hexagonal PtCo6Rh (No. 187) was studied in BEEF-vdW, where its total spin moment equals 11.26 μB/formula unit.